| Crystal | Space group | System | Method | Remark | Result |
|---|---|---|---|---|---|
| Na3Ce2HfS6 | C2/m | - | r2SCAN meta-GGA | - | mean Bader atomic volume of sodium 9.4 Å3; mean Bader atomic volume of cerium 20.5 Å3; mean Bader atomic volume of hafnium 13.2 Å3; mean Bader atomic volume of sulfur 32.3 Å3 |
| LuBi2O4Cl | P4/mmm | holes | r2SCAN + SOC | - | maximum S²σ/τ at room temperature for abs(S) ≥ 100 μV/K 7.4 ×10¹⁰ W/(m K² s) |
| YPd2Al9 | I4_1/amd | - | r2SCAN meta-GGA | - | cell volume per atom 17 Å³ per atom |
| PbTiAs2O8 | P-3 | - | HSE06+BSE | - | binding energy of the first direct exciton 0.711 eV; lowest optically allowed excitonic transition energy 3.674 eV; threshold energy for strong absorption (10 per micrometer) 3.647 eV; spectral reflectance at 589 nm 14.68 %; n at 589 nm 2.242 |
| ZrNbMo | Imma | - | r2SCAN meta-GGA | - | Zr 4d PDOS at EF (states/eV/Zr atom) 0.85; Nb 4d PDOS at EF (states/eV/Nb atom) 0.92; Mo 4d PDOS at EF (states/eV/Mo atom) 0.52 |
| CsCl-type VRu | - | - | r2SCAN meta-GGA | - | real part of the dielectric constant at a wavelength of 633 nm 7.9; imaginary part of the dielectric constant at a wavelength of 633 nm 33 |
| Sn2In2STe4 | P-3m1 | - | DFT-LDA | - | E_f -0.3 eV/atom |
| YInO3 | P6_3cm | - | r2SCAN meta-GGA | - | (s11 + s12) at T = 0 K 4.02 1/TPa; compliance coefficient S13 (0 K) -1.70 1/TPa; compliance coefficient S33 (0 K) 5.23 1/TPa |
| film of Nb3Ge(111) on Xe(111) | - | - | r2SCAN+rVV10 | this method failed a lab check: work of separation | W_sep 0.358 J m-2 |
| InGa2 | Cmmm | - | r2SCAN meta-GGA | - | In 5s PDOS at EF (states/eV/In atom) 0.12; In 5p PDOS at EF (states/eV/In atom) 0.25; Ga 4s PDOS at EF (states/eV/Ga atom) 0.11; Ga 4p PDOS at EF (states/eV/Ga atom) 0.28 |
| Eu3SbO6 | R-3 | - | r2SCAN meta-GGA | - | Eu atomic magnetic moment μ(Eu) 6.44 Bohr magnetons |
| Pd3AuIn5Sn3 | Cm | - | HSE06 hybrid DFT | - | E_f -0.5 eV/atom |
| amorphous Ge24Sb8Te68 | - | - | r2SCAN+rVV10 | a learned potential made the glass | mass per unit volume 5.49 g/cc |
| moissanite-6H (SiC) | - | Co_{Si} defect, 2b position, fractional coordinates 1/3, 2/3, 0.17 | HSE06 hybrid DFT | - | ZPL energy for electron capture by the 0 charge state 1.51 eV; reorganization energy for electron capture by the q = 0 defect 0.39 eV; mean phonon energy ħω for electron capture at q = 0 86 meV; lower limit of the Huang-Rhys parameter for electron capture at q = 0 4.5; configuration-coordinate crossing-point barrier for electron capture by the 0 charge state 0.81 eV; free-to-bound emission peak (radiative electron capture, initial q = 0) 1.12 eV |
| Hf2Te | C2/m | evaluated at temperature T = 600 K | r2SCAN meta-GGA | - | median free path of the heat carriers 18 nm; median phonon group velocity (heat-carrying modes) 1.7 km s⁻¹; thermal-conductivity-weighted median phonon lifetime 9.4 ps |
| PtGeF4 | Pmn2_1 | constrained to the NiGeF4 lattice | GGA-PBEsol | - | average DOS within approximately ±0.4 eV of the Fermi level 0.451 states/eV per atom |
| Ac3N2Cl3 | Cmcm | - | r2SCAN+rVV10 | - | theoretical lowest direct bandgap including spin-orbit interaction 1.93 eV |
| Ac2PuO6 | P-3m1 | - | r2SCAN meta-GGA | - | theoretical density 9.47 g/cc; E_hull (compound itself excluded from the hull) 29 meV/atom; energy of cohesion 6.33 eV/atom |
| CaBi2Se4 | R-3m | electrons | HSE06 + SOC | - | (PF/τ)_max (300 K) 2.0 ×10¹⁰ W/(m K² s) |
| Ag4Zn3Al2 | P-1 | - | r2SCAN meta-GGA | - | Ag 4d PDOS at EF (states/eV/Ag atom) 0.037; Zn 3d PDOS at EF (states/eV/Zn atom) 0.006; Al 3p PDOS at EF (states/eV/Al atom) 0.31 |
| Ba2TaN3 | C2/c | XPS Ta 4f signal, reference: tantalum, in space group 229 | r2SCAN meta-GGA | - | VBM-referenced binding energy (BE) 22.08 eV; core-level ΔEb 0.48 eV; initial-state contribution to the core-level shift -0.92 eV; screening contribution to ΔEB 1.39 eV |
| Nb2MoRu | P4/mmm | - | vdW-DF-cx | - | average DOS within approximately ±0.2 eV of the Fermi level 0.449 states/eV per atom; avg. Fermi velocity vF 5.697 10⁵ m/s |
| Nb(110)/In2Ge2O7(110) | - | - | r2SCAN+rVV10 with HSE06 band edges | this method failed a lab check: a barrier's change between two metals on one substrate | electron Schottky barrier -0.459 eV; hole Schottky barrier 4.34 eV |
| PdAuAl2 | P4/mmm | - | r2SCAN meta-GGA | - | real part of the dielectric constant at a wavelength of 633 nm -6.2; imaginary part of the dielectric constant at a wavelength of 633 nm 22 |
| Nb6VAu | Cmmm | - | r2SCAN meta-GGA | - | Nb 4d PDOS at EF (states/eV/Nb atom) 0.79; V 3d PDOS at EF (states/eV/V atom) 1.14; Au 5d PDOS at EF (states/eV/Au atom) 0.29 |
| KCoMn2Br8 | P2/m | - | r2SCAN+U+rVV10 | - | closest Mn–Br contact distance 2.56 Å; closest Co–Br contact distance 2.61 Å; closest K–Br contact distance 3.04 Å |
| NaPtIrO4 | Imma | - | r2SCAN + SOC | - | valence-band spin splitting Δv 0.00 meV; linear spin-splitting coefficient for holes 0.00 eV Å; spin-orbit-induced spin splitting in the conduction band 0.00 meV; conduction-band spin-splitting constant α 0.00 eV Å |
| KGaH2 | Cmcm | positive charge carriers (holes) | HSE06 + SOC | - | Seebeck coefficient α for a doping density of 1e+18/cm³ at 900 K 699 uV/K; Seebeck coefficient α for a doping density of 1e+19/cm³ at 900 K 500 uV/K; Seebeck coefficient α for a doping density of 1e+20/cm³ at 900 K 300 uV/K; Seebeck coefficient α for a doping density of 1e+21/cm³ at 900 K 88 uV/K |
| MnFe14Co | Cmmm | -0.5% uniaxial strain along [100] | GGA-PBEsol | - | a-axis length 5.547 Å; b-axis length 7.901 Å; unit cell dimension c 7.894 Å; theoretical density 8.598 g/cc; ⟨dNN⟩ 2.408 Å; distance from manganese to the closest atom in its first coordination shell 2.402 Å |
| NiB4 | Cm | - | r2SCAN meta-GGA | - | density of states at the Fermi level 0.19 per eV per atom |
| GdCoTeO6 | P-31c | 155Gd nuclear gamma resonance (NGR) spectrum | r2SCAN meta-GGA | - | isomer shift δ at the Gd site referred to a source embedded in SmPd3 0.54 mm/s; Gd quadrupole coupling constant -5.85 mm/s; gadolinium electric field gradient (Vzz) -13.3 ×10²¹ V/m²; electric field gradient asymmetry η at the gadolinium nucleus 0.00 |
| Cs2InPu3O12 | R-3m | - | r2SCAN meta-GGA | - | DOS effective mass md* of the conduction band 1.8 m0; CB effective density of states at room temperature 6.1e+19 cm⁻³; CB1–CB2 separation within the CBM spin channel 0.00 eV; exchange splitting between the conduction band minima of the two spin channels 0.50 eV; mh* 7.3 m0; hole DOS mass mdh 5.8 m0 |